DFT results

Ti$_2$Pb$_3$O$_7$ (I4/mmm, no. 139) by r2SCAN+SOC => ratio of electrical conductivity to relaxation time at 900 K without doping 0.00019 ×10¹⁸ per Ω m s
AgCu$_5$P (P4/mmm, no. 123), +6.75% shear strain between [110] and [001] by optB88-vdW => computed E$_{gap}$ 0.00 eV
CuY$_3$O$_5$ (C2/m, no. 12) by r2SCAN => atomic volume 15.6 Å³/atom
ordered CrSe$_{1.5}$S$_{0.5}$ (P3m1, no. 156) by r2SCAN+rVV10 => largest spin magnetic moment in an atom-centered sphere 2.11 μ_B
Rb2LiPO4 (Cmc21) by HSE06 => computed smallest direct gap 6.38 eV, computed SOC-corrected band gap 6.35 eV
Pd$_2$RuLa$_4$ (C2/m, no. 12) by r2SCAN => lanthanum 5d density of states at the Fermi energy per eV per lanthanum atom 0.74, lanthanum 4f density of states at the Fermi energy per eV per lanthanum atom 0.070, ruthenium 4d density of states at the Fermi energy per eV per ruthenium atom 0.20, palladium 4d density of states at the Fermi energy per eV per palladium atom 0.085
ZnSiN2 (R3m), at 6 GPa by LMBJ => computed E$_g$ (direct) 1.491 eV
CuPt (P4mm, no. 99) by OFR2 => computed E$_{gap}$ 0.00 eV
GaCuPdY$_3$Mg$_3$ (P3, no. 143), neutral interstitial Y (Y$_{\mathrm{i}}$), 27-atom cell by r2SCAN => greatest distance moved by any host atom 0.967 Å
single-layer WSe$_2$/ZrC (100) by r2SCAN+rVV10 with HSE06 band edges (remark: this method failed a lab check: a barrier's change between two contacts, against spectra) => Φ$_{Bn}$ 0.568 eV, Φ$_{Bp}$ 1.18 eV
Ni$_4$Pd(1 1 0) (I4/m, no. 87), 12.0 Å film by PBEsol+DMFT => maximum dynamically screened moment of a d shell in the paramagnetic state 0.866 μ_B, largest instantaneous d-shell moment m$_{inst}$ 1.043 μ_B
LuTi/a-HfO$_2$ interface by r2SCAN with HSE06 band edges (remark: a learned potential made the glass; doubtful) => Φ$_{Bp}$ 4.571 eV
Al$_3$GaN$_3$P (Amm2, no. 38), at 10 GPa by BEEF-vdW => atomic volume 12.3 Å³/atom
orthorhombic RbSm2CuS4 (No. 63) by r2SCAN => highest lattice vibrational frequency 330 cm-1, highest Γ-point LO phonon wavenumber 326 cm-1, DOS-weighted average phonon frequency ω$_{av}$ 166 cm-1, T$_D$ derived from the average phonon frequency 318 K, largest gap in the vibrational density of states (VDOS) 30 cm-1, zero-point energy correction 30.8 meV per atom
amorphous As45Sb13Te42 by r2SCAN+D3 (remark: a learned potential made the glass) => E$_{form}$ 0.084 eV atom⁻¹
Co2FeAl (P4/mmm) by r2SCAN => principal EFG component V$_{zz}$ at the Al site -0.44 ×10²¹ V/m², η of the EFG at Al 0.00, absolute value of the nuclear quadrupole coupling constant of aluminum 1.56 MHz, frequency of the uppermost Al NQR line 0.469 MHz
PrPt (Cmcm) by r2SCAN => wavelength of the reflectance dip 720 nm, reflectivity at the dip 38 %
CuC$_5$NH$_5$Cl$_3$ (P$\bar{1}$, no. 2) by r2SCAN+rVV10 => principal EFG component V$_{zz}$ at the N site 1.61 ×10²¹ V/m², η of the EFG at N 0.38, absolute value of the nuclear quadrupole coupling constant of nitrogen 0.795 MHz, frequency of the uppermost N NQR line 0.672 MHz, principal EFG component V$_{zz}$ at the Cu site -11.7 ×10²¹ V/m², η of the EFG at Cu 0.03
Ru$_2$Sm$_3$Ge$_4$ (C2/m, no. 12) by r2SCAN (remark: metallic, and in good metals electrons carry most of the heat) => electronic part of the thermal conductivity at room temperature derived from the electrical resistivity via the W–F law 11 W/mK, B/G 1.98, compressional wave velocity 4.55 km s⁻¹, shear wave velocity 2.50 km s⁻¹, v$_m$ 2.79 km s⁻¹, θ$_D$ 303 K, lower limit of lattice thermal conductivity 0.71 W/mK
ZnBaSi (P6$_3$/mmc, no. 194), electron carriers by r2SCAN+SOC (remark: The undoped crystal's own electrons and holes change the coefficient by 10 μV/K or more up to 10²¹ per cm³ at 300 K, up to 10²¹ at 600 K and up to 10²¹ at 900 K, and the second set's often at heavier doping and lower temperature too. Those values, of which some even have their sign reversed, hang on the overlap, and on giving electrons and holes the same relaxation time. r2SCAN can close a real gap. HSE06 gives these bands no gap) => Seebeck coefficient at 900 K and a carrier concentration of 1e+18 cm⁻³ 2 μV K⁻¹, Seebeck coefficient at 900 K and a carrier concentration of 1e+19 cm⁻³ 2 μV K⁻¹, Seebeck coefficient at 900 K and a carrier concentration of 1e+20 cm⁻³ 1 μV K⁻¹, Seebeck coefficient at 900 K and a carrier concentration of 1e+21 cm⁻³ -10 μV K⁻¹
Ag$_3$SbS$_4$ (Pmn2$_1$, no. 31) by r2SCAN => Fröhlich polaron constant α of conduction electrons 0.259, binding energy of the electron polaron 6.5 meV, effective mass of the electron polaron 0.13 m_e, Fröhlich electron-phonon coupling parameter for holes 0.619, polaronic binding energy of a hole 16 meV, mean energy of the longitudinal polar phonons 25 meV
WTaMnO$_6$ (P4$_2$nm, no. 102) by r2SCAN+SOC => orbital moment of Mn for c-axis magnetisation -0.008 μ_B, orbital moment of Ta for c-axis magnetisation 0.000 μ_B, orbital moment of W for c-axis magnetisation -0.152 μ_B, orbital magnetic moment of manganese with spins along the a axis 0.000 μ_B, orbital magnetic moment of tantalum with spins along the a axis -0.013 μ_B, orbital magnetic moment of tungsten with spins along the a axis -0.132 μ_B
2H delafossite silver aluminate by r2SCAN shifted to the HSE06 gap => refractive index n (λ → ∞) 2.18, optical dielectric constant 4.77, optical constant n at 589 nm 2.27, long-wavelength birefringence 0.079, optical birefringence at 589 nm 0.107, ν$_d$ 19
ordered Cd$_{0.5}$Zn$_{0.5}$S (I$\bar{4}$2d, no. 122) by r2SCAN+rVV10 => ρ 4.57 g/cc, formation energy with respect to competing phases 6 meV per atom, E$_{coh}$ per atom 3.15 eV atom⁻¹